NiV2O6 [P-31m] was studied in PBE, where its unit cell volume equals 88.47 Å³ and its number of atoms in the cell equals 9. CaAgIn$_4$ [No. 63] was studied in revTPSS, where its unit cell volume (24 atoms) equals 577.0 Å³. Zr4ZnGaC2 [P-6m2] was studied in PBEsol, where its unit cell volume equals 132.8 Å³ and its number of atoms in the cell equals 8. Within PBE, GdMgNiSn [No. 216] is found to have a unit cell volume (16 atoms) of 317.0 Å³ and a volume per atom of 19.81 Å³. Ca2V2O7 [P21/c] was studied in r2SCAN, where its unit cell volume (Z = 4) equals 634.5 Å³. Within PBE+U, LiSrEuPb$_3$ [No. 69] is found to have a unit cell volume (Z = 8) of 1517 Å³ and a volume per atom of 31.61 Å³. Within r2SCAN, fergusonite lutetium tantalate [No. 15] is found to have a unit cell volume of 283.9 Å³ and a number of formula units Z of 4. SrAlGeH [No. 156] was studied in LDA, where its unit cell volume equals 72.85 Å³ and its number of atoms in the cell equals 4. HfZr3O8 [Cmmm] was studied in PBEsol+U, where its unit cell volume (24 atoms) equals 303.2 Å³ and its volume per atom equals 12.63 Å³. Within r2SCAN, La$_2$Ni$_3$RhSb$_4$ [No. 115] is found to have a unit cell volume of 206.6 Å³ and a number of formula units Z of 1. FrTcO$_4$ [No. 141] was studied in r2SCAN, where its unit cell volume equals 528.7 Å³ and its number of formula units Z equals 4. Within PBEsol, BaSrZrTiO$_6$ [No. 216] is found to have a unit cell volume of 531.1 Å³, a number of formula units Z of 4 and a volume per atom of 13.28 Å³. Within r2SCAN, Sn$_2$MnReO$_6$ [No. 225] (remark: doubtful) is found to have a unit cell volume of 507.0 Å³ and a number of atoms in the cell of 40. Within r2SCAN, YCr$_2$Ga$_2$C [No. 123] is found to have a unit cell volume (Z = 1) of 89.06 Å³. Ca$_2$HfMnO$_6$ [No. 225] was studied in PBE+U, where its unit cell volume (Z = 4) equals 484.8 Å³. Within rigid-ion Morse (force field), Mg$_2$SnO$_4$ (magnesium orthostannate) [No. 164] is found to have a unit cell volume of 173.8 Å³, a number of formula units Z of 2 and a volume per atom of 12.41 Å³. Ga$_5$AlP$_6$ [No. 8] was studied in PBE, where its unit cell volume equals 500.8 Å³ and its number of formula units Z equals 2. Within r2SCAN, MnAmOTe$_2$ [No. 12] is found to have a unit cell volume of 447.8 Å³ and a number of formula units Z of 4. Within PBEsol, Ti2TaNbO8 [Immm] is found to have a unit cell volume of 265.4 Å³ and a number of formula units Z of 2. Within MS0, LaCuSe$_2$ [No. 51] is found to have a unit cell volume (Z = 2) of 220.4 Å³ and a volume per atom of 27.54 Å³. Within HSE06, Cd$_2$Sn$_2$P$_3$Sb [No. 5] is found to have a unit cell volume of 441.3 Å³ and a number of atoms in the cell of 16. SrMgAgBi [F-43m] was studied in PET-OMAD-S (machine-learned potential), where its unit cell volume equals 418.7 Å³ and its number of atoms in the cell equals 16. Sr2YScPt4Zn2 [C222] was studied in AM05, where its unit cell volume equals 430.3 Å³ and its number of formula units Z equals 2. La22GdThO32Cl8 [P4mm] was studied in r2SCAN, where its unit cell volume (64 atoms) equals 1249 Å³ and its volume per atom equals 19.52 Å³. TaRu2Al [P4/mmm] was studied in PET-OMAD-S (machine-learned potential), where its unit cell volume (4 atoms) equals 57.36 Å³. Hf$_8$CN$_4$ [No. 166] was studied in r2SCAN, where its unit cell volume (hexagonal axes, 39 atoms) equals 562.0 Å³ and its volume per atom equals 14.41 Å³. Cu$_2$HgS$_2$ [No. 12] was studied in r2SCAN, where its unit cell volume equals 190.0 Å³ and its number of formula units Z equals 2. Rb$_2$BaZn$_2$S$_4$ [No. 2] was studied in r2SCAN, where its unit cell volume equals 262.0 Å³, its number of formula units Z equals 1 and its volume per atom equals 29.11 Å³. Cu2CdGeSTe3 [Cm] was studied in HSE06, where its unit cell volume equals 424.1 Å³, its number of atoms in the cell equals 16 and its volume per atom equals 26.51 Å³. Within LDA, Ti2Nb2MnFe7 [P3m1] is found to have a unit cell volume (12 atoms) of 141.5 Å³ and a volume per atom of 11.79 Å³. double perovskite cesium sodium yttrium chloride was studied in SevenNet-0 (machine-learned potential), where its unit cell volume equals 1301 Å³ and its number of formula units Z equals 4. La$_2$Rh$_2$Ga [No. 64] was studied in PBEsol, where its unit cell volume (Z = 4) equals 423.7 Å³.